formula	space group	theory	energy above hull [meV/atom]	cohesive energy [eV/atom]	states at Fermi level [per eV per atom]	unenhanced Sommerfeld coefficient [mJ/(mol K²)]	density [g/cm³]
Ba₄AsBr₃	Cmmm	r2SCAN+rVV10	19	3.95	0.44	8.32	4.97